Calculated properties

Compound	Space group	Method	Total (electronic + ionic) dielectric constant
orthorhombic MgCa₂Sb₂	Cmc2₁, #36	r2SCAN and r2SCAN+rVV10	16.8